V6(P3O10)(P2O7)2 (P21/m, #11); HSE06; calculated VBM–CBM gap 0.00 eV
FeRh2Se4 (Cm, #8); r²SCAN; calculated VBM–CBM gap 0.00 eV
Sc4AlInSi4 (P4/m, #83); LDA; calculated VBM–CBM gap 0.00 eV
Nd2ScInO6 (P31m, #157); HSE06 (remark: 4f levels left out); calculated VBM–CBM gap 4.19 eV
Lu0.375Sc0.625VO4 (I41/amd), random alloy; HSE06; calculated VBM–CBM gap 4.26 eV
Ca3AgAu3 (Imm2, #44); r²SCAN; calculated VBM–CBM gap 0.00 eV
RbScZnCl6 (P312, #149); LDA; calculated VBM–CBM gap 3.49 eV
Hg4SSe2Te (P4mm, #99); HSE06; calculated VBM–CBM gap 0.00 eV